r2SCAN meta-GGA gives BaCu2V2O8 (P-1, no. 2) a unit cell volume (Z = 1) of 168.5 Å³ and a volume per atom of 12.96 Å³.
EAM (force field) predicts that CoNiCu (P4/nmm, no. 129) has a unit cell volume of 67.83 Å³ and a number of atoms in the cell of 6.